Calculated properties

According to HSE06+SOC, holes in γ-Zn3(PO4)2 (P21/c) has a 300 K Seebeck coefficient when doped to 1e+18 carriers per cubic centimeter of 633 μV K⁻¹, a 300 K Seebeck coefficient when doped to 1e+19 carriers per cubic centimeter of 435 μV K⁻¹, a 300 K Seebeck coefficient when doped to 1e+20 carriers per cubic centimeter of 244 μV K⁻¹ and a 300 K Seebeck coefficient when doped to 1e+21 carriers per cubic centimeter of 93 μV K⁻¹.
According to HSE06+SOC, mobile electrons in Cu$_2$MgSiSe$_4$ (No. 121) has a 300 K Seebeck coefficient when doped to 1e+18 carriers per cubic centimeter of -271 μV K⁻¹, a 300 K Seebeck coefficient when doped to 1e+19 carriers per cubic centimeter of -106 μV K⁻¹ and a 300 K Seebeck coefficient when doped to 1e+20 carriers per cubic centimeter of -28 μV K⁻¹.
At the HSE06+SOC level, mobile holes (h⁺) in SrCaAgBi intermetallic (No. 216) shows a 300 K Seebeck coefficient when doped to 1e+18 carriers per cubic centimeter of 8 μV K⁻¹, a 300 K Seebeck coefficient when doped to 1e+19 carriers per cubic centimeter of 90 μV K⁻¹, a 300 K Seebeck coefficient when doped to 1e+20 carriers per cubic centimeter of 99 μV K⁻¹ and a 300 K Seebeck coefficient when doped to 1e+21 carriers per cubic centimeter of 35 μV K⁻¹.
At the r2SCAN+SOC level, electrons in K2SnCl6 (P21/c) shows a 300 K Seebeck coefficient when doped to 1e+18 carriers per cubic centimeter of -446 μV K⁻¹, a 300 K Seebeck coefficient when doped to 1e+19 carriers per cubic centimeter of -252 μV K⁻¹, a 300 K Seebeck coefficient when doped to 1e+20 carriers per cubic centimeter of -92 μV K⁻¹ and a 300 K Seebeck coefficient when doped to 1e+21 carriers per cubic centimeter of -17 μV K⁻¹.
According to r2SCAN+SOC, mobile holes (h⁺) in SrP (strontium phosphide) (No. 189) (remark: The undoped crystal's own electrons and holes change the coefficient by 10 μV/K or more up to 10¹⁹ per cm³ at 900 K, and the second set's often at heavier doping and lower temperature too. Those values hang on the gap, and on giving electrons and holes the same relaxation time. r2SCAN usually makes a gap too narrow. HSE06 gives these bands a gap of 1.12 eV) has a 300 K Seebeck coefficient when doped to 1e+18 carriers per cubic centimeter of 485 μV K⁻¹, a 300 K Seebeck coefficient when doped to 1e+19 carriers per cubic centimeter of 293 μV K⁻¹, a 300 K Seebeck coefficient when doped to 1e+20 carriers per cubic centimeter of 128 μV K⁻¹ and a 300 K Seebeck coefficient when doped to 1e+21 carriers per cubic centimeter of 35 μV K⁻¹.
At the HSE06+SOC level, mobile holes (h⁺) in sodium rhenate(VII) (NaReO$_4$) (No. 88) shows a 300 K Seebeck coefficient when doped to 1e+18 carriers per cubic centimeter of 689 μV K⁻¹, a 300 K Seebeck coefficient when doped to 1e+19 carriers per cubic centimeter of 492 μV K⁻¹, a 300 K Seebeck coefficient when doped to 1e+20 carriers per cubic centimeter of 304 μV K⁻¹ and a 300 K Seebeck coefficient when doped to 1e+21 carriers per cubic centimeter of 161 μV K⁻¹.
According to HSE06+SOC, mobile electrons in laurionite-type strontium hydroxide iodide has a 300 K Seebeck coefficient when doped to 1e+18 carriers per cubic centimeter of -343 μV K⁻¹, a 300 K Seebeck coefficient when doped to 1e+19 carriers per cubic centimeter of -159 μV K⁻¹ and a 300 K Seebeck coefficient when doped to 1e+20 carriers per cubic centimeter of -45 μV K⁻¹.
At the r2SCAN+SOC level, mobile electrons in Bi$_4$GeSe$_7$ (No. 164) (remark: The undoped crystal's own electrons and holes change the coefficient by 10 μV/K or more up to 10¹⁸ per cm³ at 300 K, up to 10¹⁹ at 600 K and up to 10¹⁹ at 900 K, and the second set's often at heavier doping and lower temperature too. Those values hang on the gap, and on giving electrons and holes the same relaxation time. r2SCAN usually makes a gap too narrow. HSE06 gives these bands a gap of 0.23 eV) shows a 300 K Seebeck coefficient when doped to 1e+18 carriers per cubic centimeter of -245 μV K⁻¹, a 300 K Seebeck coefficient when doped to 1e+19 carriers per cubic centimeter of -115 μV K⁻¹ and a 300 K Seebeck coefficient when doped to 1e+20 carriers per cubic centimeter of -40 μV K⁻¹.
According to HSE06+SOC, mobile holes (h⁺) in AgCuCdSiTe$_4$ (No. 82) has a 300 K Seebeck coefficient when doped to 1e+18 carriers per cubic centimeter of 445 μV K⁻¹, a 300 K Seebeck coefficient when doped to 1e+19 carriers per cubic centimeter of 253 μV K⁻¹, a 300 K Seebeck coefficient when doped to 1e+20 carriers per cubic centimeter of 93 μV K⁻¹ and a 300 K Seebeck coefficient when doped to 1e+21 carriers per cubic centimeter of 33 μV K⁻¹.
At the r2SCAN+SOC level, mobile electrons in Ba$_2$LaTaO$_6$ (barium lanthanum tantalum oxide) (No. 148) shows a 300 K Seebeck coefficient when doped to 1e+18 carriers per cubic centimeter of -625 μV K⁻¹, a 300 K Seebeck coefficient when doped to 1e+19 carriers per cubic centimeter of -431 μV K⁻¹, a 300 K Seebeck coefficient when doped to 1e+20 carriers per cubic centimeter of -260 μV K⁻¹ and a 300 K Seebeck coefficient when doped to 1e+21 carriers per cubic centimeter of -98 μV K⁻¹.
According to r2SCAN+SOC, mobile electrons in MgBeSi$_2$P$_4$ (No. 82) has a 300 K Seebeck coefficient when doped to 1e+18 carriers per cubic centimeter of -380 μV K⁻¹, a 300 K Seebeck coefficient when doped to 1e+19 carriers per cubic centimeter of -193 μV K⁻¹, a 300 K Seebeck coefficient when doped to 1e+20 carriers per cubic centimeter of -86 μV K⁻¹ and a 300 K Seebeck coefficient when doped to 1e+21 carriers per cubic centimeter of -35 μV K⁻¹.
According to HSE06+SOC, mobile holes (h⁺) in Ca$_4$AsPO (No. 107) has a 300 K Seebeck coefficient when doped to 1e+18 carriers per cubic centimeter of 498 μV K⁻¹, a 300 K Seebeck coefficient when doped to 1e+19 carriers per cubic centimeter of 302 μV K⁻¹, a 300 K Seebeck coefficient when doped to 1e+20 carriers per cubic centimeter of 133 μV K⁻¹ and a 300 K Seebeck coefficient when doped to 1e+21 carriers per cubic centimeter of 51 μV K⁻¹.
According to HSE06+SOC, mobile electrons in Zn$_6$VO$_4$(PO$_4$)$_3$ (No. 1) (remark: The electrons are so heavy that they may hop rather than move in bands, which the calculation assumes) has a 300 K Seebeck coefficient when doped to 1e+18 carriers per cubic centimeter of -728 μV K⁻¹, a 300 K Seebeck coefficient when doped to 1e+19 carriers per cubic centimeter of -530 μV K⁻¹, a 300 K Seebeck coefficient when doped to 1e+20 carriers per cubic centimeter of -330 μV K⁻¹ and a 300 K Seebeck coefficient when doped to 1e+21 carriers per cubic centimeter of -125 μV K⁻¹.
According to HSE06+SOC, mobile electrons in monoclinic lanthanum dititanate has a 300 K Seebeck coefficient when doped to 1e+18 carriers per cubic centimeter of -574 μV K⁻¹, a 300 K Seebeck coefficient when doped to 1e+19 carriers per cubic centimeter of -376 μV K⁻¹, a 300 K Seebeck coefficient when doped to 1e+20 carriers per cubic centimeter of -184 μV K⁻¹ and a 300 K Seebeck coefficient when doped to 1e+21 carriers per cubic centimeter of -58 μV K⁻¹.
At the HSE06+SOC level, mobile electrons in monoclinic digallium trisulfide (No. 9) shows a 300 K Seebeck coefficient when doped to 1e+18 carriers per cubic centimeter of -331 μV K⁻¹, a 300 K Seebeck coefficient when doped to 1e+19 carriers per cubic centimeter of -150 μV K⁻¹ and a 300 K Seebeck coefficient when doped to 1e+20 carriers per cubic centimeter of -43 μV K⁻¹.
According to r2SCAN+SOC, holes in LiBrO4·3H2O (P63mc) has a 300 K Seebeck coefficient when doped to 1e+18 carriers per cubic centimeter of 724 μV K⁻¹, a 300 K Seebeck coefficient when doped to 1e+19 carriers per cubic centimeter of 525 μV K⁻¹, a 300 K Seebeck coefficient when doped to 1e+20 carriers per cubic centimeter of 326 μV K⁻¹ and a 300 K Seebeck coefficient when doped to 1e+21 carriers per cubic centimeter of 116 μV K⁻¹.
At the r2SCAN+SOC level, mobile electrons in ordered Mg$_{0.25}$Zn$_{0.75}$S (No. 215) shows a 300 K Seebeck coefficient when doped to 1e+18 carriers per cubic centimeter of -298 μV K⁻¹, a 300 K Seebeck coefficient when doped to 1e+19 carriers per cubic centimeter of -124 μV K⁻¹ and a 300 K Seebeck coefficient when doped to 1e+20 carriers per cubic centimeter of -33 μV K⁻¹.
According to HSE06+SOC, mobile holes (h⁺) in SrCl$_2$·6H$_2$O (No. 150) has a 300 K Seebeck coefficient when doped to 1e+18 carriers per cubic centimeter of 695 μV K⁻¹, a 300 K Seebeck coefficient when doped to 1e+19 carriers per cubic centimeter of 497 μV K⁻¹, a 300 K Seebeck coefficient when doped to 1e+20 carriers per cubic centimeter of 301 μV K⁻¹ and a 300 K Seebeck coefficient when doped to 1e+21 carriers per cubic centimeter of 122 μV K⁻¹.
At the r2SCAN+SOC level, mobile electrons in disilver oxalate (AgCO$_2$) (No. 14) shows a 300 K Seebeck coefficient when doped to 1e+18 carriers per cubic centimeter of -718 μV K⁻¹, a 300 K Seebeck coefficient when doped to 1e+19 carriers per cubic centimeter of -520 μV K⁻¹, a 300 K Seebeck coefficient when doped to 1e+20 carriers per cubic centimeter of -324 μV K⁻¹ and a 300 K Seebeck coefficient when doped to 1e+21 carriers per cubic centimeter of -142 μV K⁻¹.
According to r2SCAN+SOC, mobile electrons in BaSrMgAsP (No. 36) has a 300 K Seebeck coefficient when doped to 1e+18 carriers per cubic centimeter of -397 μV K⁻¹, a 300 K Seebeck coefficient when doped to 1e+19 carriers per cubic centimeter of -207 μV K⁻¹, a 300 K Seebeck coefficient when doped to 1e+20 carriers per cubic centimeter of -67 μV K⁻¹ and a 300 K Seebeck coefficient when doped to 1e+21 carriers per cubic centimeter of -31 μV K⁻¹.
At the HSE06+SOC level, mobile electrons in orthorhombic caesium lead bromide (No. 62) shows a 300 K Seebeck coefficient when doped to 1e+18 carriers per cubic centimeter of -552 μV K⁻¹, a 300 K Seebeck coefficient when doped to 1e+19 carriers per cubic centimeter of -355 μV K⁻¹, a 300 K Seebeck coefficient when doped to 1e+20 carriers per cubic centimeter of -164 μV K⁻¹ and a 300 K Seebeck coefficient when doped to 1e+21 carriers per cubic centimeter of -29 μV K⁻¹.
At the r2SCAN+SOC level, mobile electrons in KNa$_2$AuO$_2$ (potassium sodium gold oxide) (No. 58) shows a 300 K Seebeck coefficient when doped to 1e+18 carriers per cubic centimeter of -628 μV K⁻¹, a 300 K Seebeck coefficient when doped to 1e+19 carriers per cubic centimeter of -430 μV K⁻¹, a 300 K Seebeck coefficient when doped to 1e+20 carriers per cubic centimeter of -239 μV K⁻¹ and a 300 K Seebeck coefficient when doped to 1e+21 carriers per cubic centimeter of -86 μV K⁻¹.
According to r2SCAN+SOC, mobile holes (h⁺) in Cu$_2$MgTiSe$_4$ (copper magnesium titanium selenide) (No. 121) (remark: The undoped crystal's own electrons and holes change the coefficient by 10 μV/K or more up to 10¹⁸ per cm³ at 600 K and up to 10¹⁹ at 900 K, and the second set's often at heavier doping and lower temperature too. Those values hang on the gap, and on giving electrons and holes the same relaxation time. r2SCAN usually makes a gap too narrow. HSE06 gives these bands a gap of 1.71 eV) has a 300 K Seebeck coefficient when doped to 1e+18 carriers per cubic centimeter of 688 μV K⁻¹, a 300 K Seebeck coefficient when doped to 1e+19 carriers per cubic centimeter of 490 μV K⁻¹, a 300 K Seebeck coefficient when doped to 1e+20 carriers per cubic centimeter of 300 μV K⁻¹ and a 300 K Seebeck coefficient when doped to 1e+21 carriers per cubic centimeter of 133 μV K⁻¹.
At the r2SCAN+SOC level, electrons in SrMg2FeH8 (P-3m1) shows a 300 K Seebeck coefficient when doped to 1e+18 carriers per cubic centimeter of -563 μV K⁻¹, a 300 K Seebeck coefficient when doped to 1e+19 carriers per cubic centimeter of -365 μV K⁻¹, a 300 K Seebeck coefficient when doped to 1e+20 carriers per cubic centimeter of -179 μV K⁻¹ and a 300 K Seebeck coefficient when doped to 1e+21 carriers per cubic centimeter of -52 μV K⁻¹.